Simulation summary

## B1 strontium oxide
rigid-ion Morse (force field) results
unit cell volume (8 atoms): 136.2 Å³

## RhSn2 (I4/mcm)
DFT-r2SCAN results
volume of the unit cell (12 atoms): 236.4 Å³

## LaSrMg4 (F-43m)
mBEEF results
unit cell volume (Z = 4): 707.8 Å³
volume per atom: 29.49 Å³

## TiCoNi4Al4 (Cm, No. 8)
DFT-r2SCAN results
volume of the unit cell (Z = 2): 239.4 Å³
volume per atom: 11.97 Å³

## gallium niobate (GaNbO4) (I-4, No. 82)
DFT-r2SCAN results
unit cell volume (12 atoms): 299.3 Å³

## ZrTiCS (P-3m1, No. 164)
DFT-r2SCAN results
cell volume (8 atoms): 112.1 Å³

## CdSn3Se4 (R-3m)
PET-OMat-S (machine-learned potential) results
cell volume V (hexagonal axes): 643.3 Å³
number of formula units Z: 3

## La3YSe6 (R-3c, No. 167)
r2SCAN+rVV10 results
cell volume (hexagonal axes, Z = 6): 1628 Å³

## rock-salt calcium polonide
HSE06+D3 results
volume of the conventional unit cell: 262.1 Å³
number of atoms in the cell: 8

## quadruple perovskite SrCu3Fe4O12
r2SCAN+U results
cell volume V (40 atoms): 402.8 Å³

## LaCo2Ge2 (I4/mmm)
DFT-PBEsol results
cell volume V: 165.4 Å³
number of formula units Z: 2

## CsCa2Cr2H11 (I4/mmm, No. 139)
DFT-r2SCAN results
cell volume V (Z = 2): 403.2 Å³

## vacancy-ordered double perovskite Rb2TeCl6 (Fm-3m)
vdW-DF-cx results
unit cell volume (36 atoms): 1074 Å³

## K2Na2GeSe4 (Fddd, No. 70)
DFT-PBE results
unit cell volume (Z = 8): 2280 Å³

## In2GaAlN4 (Pc, No. 7)
DFT-PBE results
volume of the conventional unit cell: 216.6 Å³
number of atoms in the cell: 16

## Na3Pd3IrO8 (C2/m, No. 12)
DFT-r2SCAN results
unit-cell volume (30 atoms): 383.1 Å³

## Sr2PtH6 (I4/mmm, No. 139)
DFT-r2SCAN results
unit cell volume: 248.4 Å³
number of atoms in the cell: 18
volume per atom: 13.80 Å³

## ScNbO4 (P4/nbm)
r2SCAN+U results
conventional cell volume: 129.1 Å³
number of formula units Z: 2
volume per atom: 10.76 Å³

## Sn2STe (Cm, No. 8)
mBEEF results
volume of the unit cell (8 atoms): 233.4 Å³
volume per atom: 29.18 Å³

## MnCo4Pd (P2/m, No. 10)
DFT-PBEsol results
unit cell volume (Z = 1): 69.49 Å³

## In4SeS (P3m1, No. 156)
rev-vdW-DF2 results
conventional cell volume: 317.4 Å³
number of atoms in the cell: 12

## Cu4InB6Se6 (R-3, No. 148)
r2SCANh results
unit cell volume (hexagonal axes): 1925 Å³
number of formula units Z: 6

## NbCdCl4 (C2/m, No. 12)
HSE06+D3(BJ) results
unit-cell volume: 300.9 Å³
number of atoms in the cell: 12

## Zn7S5Te2 (R3m, No. 160)
Stillinger-Weber (force field) results
unit cell volume (hexagonal axes, 42 atoms): 944.8 Å³